Simulation summary

ordered La<sub>3</sub>GeTe<sub>1.5</sub>S<sub>0.5</sub> (C2/m)
functional: r²SCAN+rVV10
electrons per atom (filled shells, Ge 4p): 3.0
band centre from the Fermi level (filled shells, Ge 4p): -1.37 eV
electrons per atom (filled shells, Te 5s): 1.6
band centre from the Fermi level (filled shells, Te 5s): -11.81 eV
electrons per atom (filled shells, Te 5p): 4.4
band centre from the Fermi level (filled shells, Te 5p): -3.53 eV